Computed values

| Formula | Symmetry | Case | Theory | κ_L (isotopically pure) [W/m·K] | Isochoric heat capacity Cv [MJ/(m³ K)] | C_v-weighted anharmonic phonon linewidth as % of frequency | Cubic anharmonic force as a percentage of the harmonic force at classical thermal displacements |
|---|---|---|---|---|---|---|---|
| Sr3PBr3 | I4132 | 300 K | r2SCAN+rVV10 | 1.5 | 1.18 | 1.4 | 22 |